Simulation summary

FeInCr2O8 (C2/m)
functional: r²SCAN+U
energy above hull: 88 meV/atom
density: 4.39 g/cm³